With LDA, we obtain for tetragonal Hf2VGe2 (space group P4/mbm, No. 127) a volume of the conventional unit cell (10 atoms) of 164.1 Å³.

With AM05, we obtain for cubic Ta2WIr (space group Fm-3m, No. 225) a volume of the conventional unit cell of 256.7 Å³ and a number of formula units Z of 4.

With r2SCAN+D3(BJ), we obtain for rhombohedral tantalum diselenide (TaSe2) (space group R-3m, No. 166) a volume of the conventional unit cell (hexagonal axes, 9 atoms) of 201.4 Å³.

With r2SCAN, we obtain for Y2CoPtC (space group P4/mmm) a volume of the conventional unit cell (Z = 1) of 87.51 Å³ and a volume per atom of 17.50 Å³.

Calculations on monoclinic K2Ni5Si4 (space group C2/m, No. 12) with r2SCAN yield a volume of the conventional unit cell of 399.7 Å³ and a number of formula units Z of 2.

With r2SCAN, we obtain for Pd2Au (space group C2/c) a volume of the conventional unit cell of 190.1 Å³ and a number of formula units Z of 4.

Calculations on HfSn2GeO8 (space group Cmm2) with r2SCAN yield a volume of the conventional unit cell of 276.0 Å³ and a number of atoms in the cell of 24.

Calculations on tetragonal AgCuIn2Se4 (space group I-42m, No. 121) with r2SCAN yield a volume of the conventional unit cell of 419.3 Å³ and a number of atoms in the cell of 16.

Calculations on monoclinic Li2ScBiS4 (space group C2/m, No. 12) with PET-OMat-S+D3(BJ) (machine-learned potential) yield a volume of the conventional unit cell (16 atoms) of 301.6 Å³.

With r2SCAN+rVV10, we obtain for Cu3AlS4 (space group I-42m) a volume of the conventional unit cell (Z = 2) of 283.0 Å³ and a volume per atom of 17.69 Å³.

With r2SCAN, we obtain for cubic CaHo6Se8 (space group Fm-3m, No. 225) a volume of the conventional unit cell of 1483 Å³ and a number of atoms in the cell of 60.

With PBEsol, we obtain for chalcopyrite cadmium silicon arsenide (space group I-42d, No. 122) a volume of the conventional unit cell of 379.2 Å³ and a number of formula units Z of 4.

With PBEsol, we obtain for triclinic ordered KSn2Se0.5S3.5 (space group P1, No. 1) a volume of the conventional unit cell (14 atoms) of 404.8 Å³.

Calculations on orthorhombic indium monosulfide (space group Pnnm, No. 58) with HSEsol yield a volume of the conventional unit cell (Z = 4) of 188.2 Å³.

Calculations on orthorhombic In2BiSe (space group Fddd, No. 70) with r2SCAN yield a volume of the conventional unit cell (Z = 8) of 892.8 Å³.

Calculations on K2PtCl6-type rubidium hexachlorotitanate with PBEsol yield a volume of the conventional unit cell (Z = 4) of 971.9 Å³.

With r2SCAN, we obtain for monoclinic strontium carbide a volume of the conventional unit cell of 231.2 Å³ and a number of formula units Z of 4.

With PBE, we obtain for trigonal KZr2F9 (space group P-3m1, No. 164) a volume of the conventional unit cell (Z = 1) of 264.7 Å³ and a volume per atom of 22.06 Å³.

With EAM (force field), we obtain for tetragonal Ti2Ag (space group I4/mmm, No. 139) a volume of the conventional unit cell (Z = 2) of 107.4 Å³.

Calculations on orthorhombic Ti4CoGa3 (space group Pmm2, No. 25) with r2SCAN yield a volume of the conventional unit cell of 122.2 Å³ and a number of atoms in the cell of 8.

Calculations on monoclinic Cs3CuWSeS4 (space group P21/m, No. 11) with r2SCAN+rVV10 yield a volume of the conventional unit cell (20 atoms) of 692.2 Å³.

Calculations on rhombohedral AuScNI (space group R3m, No. 160) with r2SCAN+rVV10 yield a volume of the conventional unit cell (hexagonal axes, 12 atoms) of 228.3 Å³ and a volume per atom of 19.03 Å³.

With SCAN+rVV10, we obtain for monoclinic HfS2Br2 (space group C2/m, No. 12) a volume of the conventional unit cell (Z = 4) of 512.7 Å³.

Calculations on orthorhombic ZnAl2GeN4 (space group Pmn21, No. 31) with r2SCAN yield a volume of the conventional unit cell (16 atoms) of 174.2 Å³.